ordered Ba0.5Ca0.5Ge2O5 (space group P1) | DFT-r2SCAN | average distance from Ba to its 8 nearest neighbors: 2.686 Å